Compound & Symmetry & Functional & Result & experiment \\
\hline
Ru3Rh & Pmmn & DFT-r2SCAN & energy above hull (E_hull) 13 meV per atom; E_coh 6.08 eV atom⁻¹; density of states at the Fermi level 0.88 per eV per atom; bare linear specific-heat coefficient γ_b 8.32 mJ/(mol K²); theoretical density 12.46 g/cm3 & - \\
tetragonal Fe3 In16 Y4 & P4/mmm & DFT-r2SCAN & energy above hull (E_hull) 75 meV per atom; E_coh 3.29 eV atom⁻¹; density of states at the Fermi level 0.40 per eV per atom; bare linear specific-heat coefficient γ_b 21.8 mJ/(mol K²); theoretical density 7.39 g/cm3 & - \\
tetragonal Ga2 Rh5 Y3 & P4/mbm & DFT-r2SCAN & energy above hull (E_hull) 31 meV per atom; E_coh 5.39 eV atom⁻¹; density of states at the Fermi level 0.46 per eV per atom; bare linear specific-heat coefficient γ_b 10.8 mJ/(mol K²); theoretical density 8.58 g/cm3 & - \\
orthorhombic Nb1 Pt2 V1 & Cmmm & DFT-r2SCAN & energy above hull (E_hull) 47 meV per atom; E_coh 6.26 eV atom⁻¹; density of states at the Fermi level 0.61 per eV per atom; bare linear specific-heat coefficient γ_b 5.80 mJ/(mol K²); theoretical density 14.45 g/cm3; formation energy per atom including spin-orbit coupling -0.642 eV atom⁻¹ & - \\
hexagonal Cd2 Co1 Sn1 & P63/mmc & PBEsol+DMFT & Sommerfeld coefficient γ 4.220 mJ/(mol K²) & - \\
tetragonal Mn1 Rh4 Sb3 Sr2 & P-4m2 & DFT-r2SCAN & energy above hull (E_hull) 3 meV per atom; E_coh 4.37 eV atom⁻¹; density of states at the Fermi level 0.53 per eV per atom; bare linear specific-heat coefficient γ_b 12.6 mJ/(mol K²); theoretical density 7.88 g/cm3; formation energy per atom including spin-orbit coupling -0.746 eV atom⁻¹ & - \\
orthorhombic Al1 O4 P1 & Pnma & r2SCAN, harmonic & r2SCAN ratio of the top to the bottom of the first phonon gap (1 if gapless) 1.02; vibrational zero-point energy at the r²SCAN level 102.7 meV per atom; S_vib(298 K, r2SCAN) 70.8 J/(mol K) & Al1 O4 P1 (hexagonal, P3121): standard entropy = 90.8 J/(mol K) (298 K) \\
SrCaLaSbO6 & Pc & DFT-r2SCAN & vibrational entropy S_vib at T = 50 K 16 J/(mol K); vibrational entropy S_vib at T = 100 K 58 J/(mol K); vibrational entropy S_vib at T = 200 K 147 J/(mol K); vibrational entropy S_vib at T = 298 K 220 J/(mol K); vibrational entropy S_vib at T = 600 K 374 J/(mol K); vibrational entropy S_vib at T = 1000 K 497 J/(mol K) & - \\
L12 TiIr3 & - & PBEsol+DMFT & Sommerfeld coefficient γ 7.116 mJ/(mol K²) & - \\
tetragonal Al3 Co2 Rh3 & P4/mmm & PBEsol+DMFT & Sommerfeld coefficient γ 55.824 mJ/(mol K²) & - \\
monoclinic Ni1 Pd2 Sr8 & C2/m & r2SCAN+rVV10 & energy above hull (E_hull) 105 meV per atom; E_coh 2.82 eV atom⁻¹; density of states at the Fermi level 0.58 per eV per atom; bare linear specific-heat coefficient γ_b 15.1 mJ/(mol K²); theoretical density 3.58 g/cm3 & - \\
tetragonal Ag1 Hf1 Pt2 & I4/mmm & DFT-r2SCAN & energy above hull (E_hull) 62 meV per atom; E_coh 5.97 eV atom⁻¹; density of states at the Fermi level 0.32 per eV per atom; bare linear specific-heat coefficient γ_b 3.00 mJ/(mol K²); theoretical density 16.95 g/cm3; formation energy per atom including spin-orbit coupling -0.800 eV atom⁻¹ & - \\